Computed values

## cubic Si(111)/trigonal GaAsO₄(0001)
r2SCAN+rVV10 with HSE06 band edges results
valence band offset (Si relative to GaAsO₄): 3.76 eV
conduction band offset (Si relative to GaAsO₄): -0.43 eV

## trigonal SrMg₂Bi₂(0001)/rhombohedral YOF(0001)
r2SCAN+rVV10 with HSE06 band edges results
valence band offset (SrMg₂Bi₂ relative to YOF): 5.00 eV
conduction band offset (SrMg₂Bi₂ relative to YOF): -1.10 eV

## tetragonal Ga₂AsP(100) [zincblende (110)]/tetragonal CuInS₂(110)
r2SCAN+rVV10 with HSE06 band edges results
valence band offset (Ga₂AsP relative to CuInS₂): 0.399 eV
conduction band offset (Ga₂AsP relative to CuInS₂): 0.970 eV

## tetragonal Ba₂ZrO₄(001)/cubic AlAs(110)
r2SCAN+rVV10 with HSE06 band edges results
valence band offset (Ba₂ZrO₄ relative to AlAs): -1.44 eV
conduction band offset (Ba₂ZrO₄ relative to AlAs): 1.19 eV

## rhombohedral Al₂O₃(01-12)/monoclinic ZnSiO₃(110)
r2SCAN+rVV10 with HSE06 band edges results
valence band offset (Al₂O₃ relative to ZnSiO₃): 1.20 eV
conduction band offset (Al₂O₃ relative to ZnSiO₃): 3.84 eV

## α-Li₂O(111)/rhombohedral Ga₂O₃(01-12), lattice match 2
r2SCAN+rVV10 with HSE06 band edges results
valence band offset (Li₂O relative to Ga₂O₃): 1.25 eV
conduction band offset (Li₂O relative to Ga₂O₃): 3.28 eV

## cubic BaO(100)/orthorhombic Sb₂S₃(100)
r2SCAN+rVV10 with HSE06 band edges results
valence band offset (BaO relative to Sb₂S₃): 1.01 eV
conduction band offset (BaO relative to Sb₂S₃): 2.45 eV

## B3 AlSb(110)/cubic GaSb(110)
hybrid DFT (HSE06) results
valence band offset (AlSb relative to GaSb): -0.40 eV
measured: the interface of GaSb with AlSb: valence band offset 0.42 eV (in size, AlSb grown on GaSb)

## hexagonal GaN(11-20)/monoclinic ScAl₃N₄(010) [wurtzite (11-20)]
r2SCAN+rVV10 with HSE06 band edges results
valence band offset (GaN relative to ScAl₃N₄): 0.697 eV
conduction band offset (GaN relative to ScAl₃N₄): -1.14 eV

## hexagonal Na₃P(10-10)/cubic CdF₂(111)
r2SCAN+rVV10 with HSE06 band edges results
valence band offset (Na₃P relative to CdF₂): 5.23 eV
conduction band offset (Na₃P relative to CdF₂): 1.17 eV

## vacancy-ordered double perovskite Cs₂ZrCl₆(110)/cubic GaSb(110)
r2SCAN+rVV10 with HSE06 band edges results
valence band offset (Cs₂ZrCl₆ relative to GaSb): -3.63 eV
conduction band offset (Cs₂ZrCl₆ relative to GaSb): 0.682 eV

## monoclinic ZrO₂(110)/rhombohedral LiNbO₃(11-20)
r2SCAN+rVV10 with HSE06 band edges results
valence band offset (ZrO₂ relative to LiNbO₃): 0.42 eV
conduction band offset (ZrO₂ relative to LiNbO₃): 0.58 eV

## hexagonal PbI₂(0001) [4H polytype]/chalcopyrite-type CuPN₂(100)
r2SCAN+rVV10 with HSE06 band edges results
valence band offset (PbI₂ relative to CuPN₂): -0.819 eV
conduction band offset (PbI₂ relative to CuPN₂): -1.91 eV

## orthorhombic ScAlN₂(010) [wurtzite (10-10)]/cubic CdS(110)
r2SCAN+rVV10 with HSE06 band edges results
valence band offset (ScAlN₂ relative to CdS): 0.260 eV
conduction band offset (ScAlN₂ relative to CdS): 2.36 eV

## tetragonal CdSnAs₂(100)/cubic InAs(100), lattice match 3
r2SCAN+rVV10 with dielectric-dependent hybrid r2SCAN band edges results
remark: not checked against measurements
valence band offset (CdSnAs₂ relative to InAs): 0.10 eV
conduction band offset (CdSnAs₂ relative to InAs): 0.00 eV

## cubic CaS(100)/orthorhombic Sb₂Se₃(100)
r2SCAN+rVV10 with HSE06 band edges results
valence band offset (CaS relative to Sb₂Se₃): -0.09 eV
conduction band offset (CaS relative to Sb₂Se₃): 1.96 eV

## Fm-3m BaTe(100) on Pnma SrY2O4(001)
r2SCAN+rVV10 with HSE06 band edges results
valence band offset (BaTe relative to SrY₂O₄): 1.93 eV
conduction band offset (BaTe relative to SrY₂O₄): -1.32 eV

## R-3m CaCN2(01-12) on Pn-3m SiC2N4(110)
r2SCAN+rVV10 with HSE06 band edges results
valence band offset (CaCN₂ relative to SiC₂N₄): 0.99 eV
conduction band offset (CaCN₂ relative to SiC₂N₄): 0.28 eV

## R3m InSe(0001) on C2/m As2Te3(100)
r2SCAN+rVV10 with HSE06 band edges results
valence band offset (InSe relative to As₂Te₃): -0.71 eV
conduction band offset (InSe relative to As₂Te₃): -0.25 eV

## orthorhombic Ag₂SeO₄(011)/tetragonal LaOF(100)
r2SCAN+rVV10 with HSE06 band edges results
valence band offset (Ag₂SeO₄ relative to LaOF): 1.11 eV
conduction band offset (Ag₂SeO₄ relative to LaOF): -3.24 eV

## rhombohedral NaTmS₂(10-14)/tetragonal CuInSe₂(110)
r2SCAN+rVV10 with HSE06 band edges results
remark: 4f levels left out
valence band offset (NaTmS₂ relative to CuInSe₂): -1.38 eV
conduction band offset (NaTmS₂ relative to CuInSe₂): 1.04 eV

## tetragonal AlInP₂(112) [zincblende (110)]/rhombohedral CdCN₂(11-20)
r2SCAN+rVV10 with HSE06 band edges results
valence band offset (AlInP₂ relative to CdCN₂): 0.773 eV
conduction band offset (AlInP₂ relative to CdCN₂): -0.638 eV

## F-43m InAs(110) on I-42d AgGaTe2(110)
r2SCAN+rVV10 with HSE06 band edges results
remark: not checked against measurements
valence band offset (InAs relative to AgGaTe₂): -0.07 eV
conduction band offset (InAs relative to AgGaTe₂): -0.84 eV

## orthorhombic SrZrO₃(010)/cubic PbS(100)
r2SCAN+rVV10 with HSE06 band edges results
valence band offset (SrZrO₃ relative to PbS): -2.96 eV